Computed values

| crystal | symmetry | functional | result |
|---|---|---|---|
| Pd15AuSn4 | P4/mmm | r2SCAN meta-GGA | energy above hull (E_hull) 18 meV atom⁻¹; crystal binding energy relative to isolated atoms 4.30 eV atom⁻¹; density of states at the Fermi energy 0.67 per eV per atom; band value of the electronic specific heat coefficient 31.6 mJ/(mol K²); ρ 11.82 g/cc; formation energy per atom including spin-orbit coupling -0.400 eV atom⁻¹ |
| Tm3Ni6Ga2 | Im-3m | r2SCAN meta-GGA | energy above hull (E_hull) 0.0 meV atom⁻¹; density of states at the Fermi energy 0.55 per eV per atom; band value of the electronic specific heat coefficient 14.3 mJ/(mol K²); ρ 9.91 g/cc |
| Ti4NbNi4P4 | I4/m | r2SCAN meta-GGA | energy above hull (E_hull) 0.0 meV atom⁻¹; crystal binding energy relative to isolated atoms 5.48 eV atom⁻¹; density of states at the Fermi energy 0.74 per eV per atom; band value of the electronic specific heat coefficient 22.8 mJ/(mol K²); ρ 6.38 g/cc |
| CaAuZnAl2 | I4mm | r2SCAN meta-GGA | energy above hull (E_hull) 7 meV atom⁻¹; crystal binding energy relative to isolated atoms 3.36 eV atom⁻¹; density of states at the Fermi energy 0.37 per eV per atom; band value of the electronic specific heat coefficient 4.40 mJ/(mol K²); ρ 6.04 g/cc; formation energy per atom including spin-orbit coupling -0.543 eV atom⁻¹ |
| Fe14CoZn | Cmmm | r2SCAN meta-GGA | energy above hull (E_hull) 9 meV atom⁻¹; crystal binding energy relative to isolated atoms 4.50 eV atom⁻¹; density of states at the Fermi energy 0.54 per eV per atom; band value of the electronic specific heat coefficient 20.5 mJ/(mol K²); ρ 8.01 g/cc |
| AuZnIn2 | Amm2 | r2SCAN meta-GGA | energy above hull (E_hull) 92 meV atom⁻¹; crystal binding energy relative to isolated atoms 2.56 eV atom⁻¹; density of states at the Fermi energy 0.30 per eV per atom; band value of the electronic specific heat coefficient 2.80 mJ/(mol K²); ρ 9.83 g/cc; formation energy per atom including spin-orbit coupling -0.148 eV atom⁻¹ |
| ordered LaIr2Ge1.5Si0.5 | P-4m2 | r2SCAN meta-GGA | energy above hull (E_hull) 19 meV atom⁻¹; crystal binding energy relative to isolated atoms 6.18 eV atom⁻¹; density of states at the Fermi energy 0.56 per eV per atom; band value of the electronic specific heat coefficient 6.55 mJ/(mol K²); ρ 11.63 g/cc; formation energy per atom including spin-orbit coupling -0.906 eV atom⁻¹ |
| Hf2FeZn | P4/mmm | r2SCAN meta-GGA | energy above hull (E_hull) 69 meV atom⁻¹; crystal binding energy relative to isolated atoms 4.88 eV atom⁻¹; density of states at the Fermi energy 0.50 per eV per atom; band value of the electronic specific heat coefficient 4.72 mJ/(mol K²); ρ 11.76 g/cc; formation energy per atom including spin-orbit coupling -0.171 eV atom⁻¹ |
| Mg16WAl12 | R3m | r2SCAN meta-GGA | energy above hull (E_hull) 84 meV atom⁻¹; crystal binding energy relative to isolated atoms 2.67 eV atom⁻¹; density of states at the Fermi energy 0.35 per eV per atom; band value of the electronic specific heat coefficient 24.1 mJ/(mol K²); ρ 2.67 g/cc; formation energy per atom including spin-orbit coupling 0.038 eV atom⁻¹ |
| La3Cu2Sn4 | C2/m | r2SCAN meta-GGA | energy above hull (E_hull) 0.0 meV atom⁻¹; crystal binding energy relative to isolated atoms 4.34 eV atom⁻¹; density of states at the Fermi energy 0.47 per eV per atom; band value of the electronic specific heat coefficient 9.99 mJ/(mol K²); ρ 7.03 g/cc; formation energy per atom including spin-orbit coupling -0.717 eV atom⁻¹ |
| TiCoRuGe | F-43m | r2SCAN meta-GGA | energy above hull (E_hull) 86 meV atom⁻¹; crystal binding energy relative to isolated atoms 5.44 eV atom⁻¹; density of states at the Fermi energy 0.34 per eV per atom; band value of the electronic specific heat coefficient 3.24 mJ/(mol K²); ρ 8.85 g/cc |
| CrFe3 | Immm | r2SCAN meta-GGA | energy above hull (E_hull) 122 meV atom⁻¹; crystal binding energy relative to isolated atoms 4.25 eV atom⁻¹; density of states at the Fermi energy 0.73 per eV per atom; band value of the electronic specific heat coefficient 6.84 mJ/(mol K²); ρ 7.71 g/cc |
| Lu2Ni12P7 | P-6 | r2SCAN meta-GGA | energy above hull (E_hull) 0.0 meV atom⁻¹; crystal binding energy relative to isolated atoms 5.00 eV atom⁻¹; density of states at the Fermi energy 0.47 per eV per atom; band value of the electronic specific heat coefficient 23.5 mJ/(mol K²); ρ 8.39 g/cc |
| LaOsRhB2 | F222 | r2SCAN meta-GGA | energy above hull (E_hull) 0.0 meV atom⁻¹; crystal binding energy relative to isolated atoms 6.67 eV atom⁻¹; density of states at the Fermi energy 0.25 per eV per atom; band value of the electronic specific heat coefficient 2.90 mJ/(mol K²); ρ 9.84 g/cc; formation energy per atom including spin-orbit coupling -0.682 eV atom⁻¹ |
| Sr2AgAu3Sb4 | P-4m2 | r2SCAN+rVV10 | energy above hull (E_hull) 64 meV atom⁻¹; crystal binding energy relative to isolated atoms 3.52 eV atom⁻¹; density of states at the Fermi energy 0.29 per eV per atom; band value of the electronic specific heat coefficient 6.8 mJ/(mol K²); ρ 8.88 g/cc; formation energy per atom including spin-orbit coupling -0.558 eV atom⁻¹ |
| Ba6Au5Bi | Immm | r2SCAN meta-GGA | energy above hull (E_hull) 56 meV atom⁻¹; crystal binding energy relative to isolated atoms 3.46 eV atom⁻¹; density of states at the Fermi energy 0.73 per eV per atom; band value of the electronic specific heat coefficient 20.8 mJ/(mol K²); ρ 8.39 g/cc; formation energy per atom including spin-orbit coupling -0.809 eV atom⁻¹ |
| antiperovskite Co3PdN | - | r2SCAN meta-GGA | energy above hull (E_hull) 0.0 meV atom⁻¹; crystal binding energy relative to isolated atoms 4.63 eV atom⁻¹; density of states at the Fermi energy 0.77 per eV per atom; band value of the electronic specific heat coefficient 9.10 mJ/(mol K²); ρ 9.06 g/cc |
| Y2Co5Si4 | Fmmm | r2SCAN meta-GGA | energy above hull (E_hull) 106 meV atom⁻¹; crystal binding energy relative to isolated atoms 5.18 eV atom⁻¹; density of states at the Fermi energy 0.53 per eV per atom; band value of the electronic specific heat coefficient 13.6 mJ/(mol K²); ρ 6.17 g/cc |
| Hf3Zn2Ga2 | Immm | r2SCAN meta-GGA | energy above hull (E_hull) 36 meV atom⁻¹; crystal binding energy relative to isolated atoms 4.39 eV atom⁻¹; density of states at the Fermi energy 0.50 per eV per atom; band value of the electronic specific heat coefficient 8.19 mJ/(mol K²); ρ 10.93 g/cc; formation energy per atom including spin-orbit coupling -0.432 eV atom⁻¹ |
| HfZr2Pt2 | P4/mbm | r2SCAN meta-GGA | energy above hull (E_hull) 69 meV atom⁻¹; crystal binding energy relative to isolated atoms 6.74 eV atom⁻¹; density of states at the Fermi energy 1.05 per eV per atom; band value of the electronic specific heat coefficient 12.30 mJ/(mol K²); ρ 12.63 g/cc; formation energy per atom including spin-orbit coupling -0.922 eV atom⁻¹ |
| CaRh4In8 | I4/mmm | r2SCAN meta-GGA | energy above hull (E_hull) 57 meV atom⁻¹; crystal binding energy relative to isolated atoms 3.76 eV atom⁻¹; density of states at the Fermi energy 0.48 per eV per atom; band value of the electronic specific heat coefficient 14.7 mJ/(mol K²); ρ 8.86 g/cc |
| Mg3InAl | Pnma | r2SCAN meta-GGA | energy above hull (E_hull) 35 meV atom⁻¹; crystal binding energy relative to isolated atoms 2.28 eV atom⁻¹; density of states at the Fermi energy 0.36 per eV per atom; band value of the electronic specific heat coefficient 4.20 mJ/(mol K²); ρ 3.40 g/cc |
| Fr4PtO4 | I4/m | r2SCAN+rVV10 | energy above hull (E_hull) 0.0 meV atom⁻¹; density of states at the Fermi energy 0.36 per eV per atom; band value of the electronic specific heat coefficient 7.65 mJ/(mol K²); ρ 8.38 g/cc; formation energy per atom including spin-orbit coupling -1.219 eV atom⁻¹ |
| Pt2RhTe6 | P-31m | r2SCAN+rVV10 | energy above hull (E_hull) 0.0 meV atom⁻¹; crystal binding energy relative to isolated atoms 4.14 eV atom⁻¹; density of states at the Fermi energy 0.17 per eV per atom; band value of the electronic specific heat coefficient 3.69 mJ/(mol K²); ρ 9.44 g/cc; formation energy per atom including spin-orbit coupling -0.442 eV atom⁻¹ |
| Y2B3C2 | Cmmm | r2SCAN meta-GGA | energy above hull (E_hull) 3 meV atom⁻¹; crystal binding energy relative to isolated atoms 6.61 eV atom⁻¹; density of states at the Fermi energy 0.29 per eV per atom; band value of the electronic specific heat coefficient 4.83 mJ/(mol K²); ρ 4.59 g/cc |
| Mg2Zn3Ga | Fmmm | r2SCAN meta-GGA | energy above hull (E_hull) 59 meV atom⁻¹; crystal binding energy relative to isolated atoms 1.88 eV atom⁻¹; density of states at the Fermi energy 0.29 per eV per atom; band value of the electronic specific heat coefficient 4.14 mJ/(mol K²); ρ 5.13 g/cc |
| K3CeNp3S8 | R-3m | r2SCAN+rVV10 | energy above hull (E_hull) 25 meV atom⁻¹; crystal binding energy relative to isolated atoms 5.07 eV atom⁻¹; density of states at the Fermi energy 0.56 per eV per atom; band value of the electronic specific heat coefficient 19.8 mJ/(mol K²); ρ 4.77 g/cc; formation energy per atom including spin-orbit coupling -1.912 eV atom⁻¹ |
| CuAg2Zn | Imm2 | r2SCAN meta-GGA | energy above hull (E_hull) 77 meV atom⁻¹; crystal binding energy relative to isolated atoms 2.75 eV atom⁻¹; density of states at the Fermi energy 0.25 per eV per atom; band value of the electronic specific heat coefficient 2.40 mJ/(mol K²); ρ 9.60 g/cc |
| Sc2ZrAlO | P4/mmm | r2SCAN meta-GGA | energy above hull (E_hull) 66 meV atom⁻¹; crystal binding energy relative to isolated atoms 5.52 eV atom⁻¹; density of states at the Fermi energy 0.60 per eV per atom; band value of the electronic specific heat coefficient 7.00 mJ/(mol K²); ρ 4.41 g/cc |
| Tl5Rh2Cl12 | C2/m | r2SCAN+rVV10 | energy above hull (E_hull) 84 meV atom⁻¹; crystal binding energy relative to isolated atoms 3.08 eV atom⁻¹; density of states at the Fermi energy 0.11 per eV per atom; band value of the electronic specific heat coefficient 4.8 mJ/(mol K²); ρ 5.70 g/cc; formation energy per atom including spin-orbit coupling -0.978 eV atom⁻¹ |
| ZrMnRu2 | P4/mmm | r2SCAN meta-GGA | energy above hull (E_hull) 14 meV atom⁻¹; crystal binding energy relative to isolated atoms 5.78 eV atom⁻¹; density of states at the Fermi energy 0.47 per eV per atom; band value of the electronic specific heat coefficient 4.44 mJ/(mol K²); ρ 9.36 g/cc |
| ZrPtAl2 | Cmcm | r2SCAN meta-GGA | energy above hull (E_hull) 30 meV atom⁻¹; crystal binding energy relative to isolated atoms 5.62 eV atom⁻¹; density of states at the Fermi energy 0.32 per eV per atom; band value of the electronic specific heat coefficient 3.00 mJ/(mol K²); ρ 8.26 g/cc; formation energy per atom including spin-orbit coupling -0.981 eV atom⁻¹ |